First-principles data

r2SCAN meta-GGA predicts that Zr12Sn2TcSiO32 [Fmm2] has a calculated band gap of 1.9 eV.
HSE06 hybrid DFT predicts that Pb2YSbO6 [C2/c] has a calculated band gap of 4.0 eV.
evGW0@r2SCAN gives CdZn3SnO6 [R3m] a calculated band gap of 1.3 eV.
r2SCAN+U predicts that Zn4Cr3P8O28Te [P1] has a calculated band gap of 2.6 eV.
HSE06 hybrid DFT gives LiBaAs [P-6m2] a calculated band gap of 1.2 eV.
HSE06 hybrid DFT gives Na5BrCl4 [R-3m] a calculated band gap of 5.5 eV.
HSE06 hybrid DFT predicts that BaLaCu2O5 [P4/mmm] has a calculated band gap of 1.1 eV.
HSE06 hybrid DFT predicts that Tl2GeCl2F4 [C2/m] has a calculated band gap of 4.6 eV.
BLYP gives NiPt3Si8 [Pm-3m] (+2.4% biaxial strain in (110), no Poisson relaxation) a calculated band gap of 0.0 eV.
HSE06 hybrid DFT predicts that HfZr2N [C2] has a calculated band gap of 0.0 eV.
HSE06 hybrid DFT predicts that Sr2Pt(OH)8 [P21/c] has a calculated band gap of 4.6 eV.
r2SCAN meta-GGA gives Mg2CoGa8 [P4/mmm] a calculated band gap of 0.0 eV.
r2SCAN0 predicts that CdAl4As4S [R3m] has a calculated band gap of 3.2 eV.
HSE03 gives Rb2YScS4 [P-3m1] (with the lattice vectors of Cs2YScS4) a calculated band gap of 2.8 eV.
r2SCAN+rVV10 predicts that C12H16Cl2CuN4O2 [P-1] has a calculated band gap of 1.5 eV.
r2SCAN+U predicts that CrTiSbO6 [P-421m] has a calculated band gap of 1.6 eV.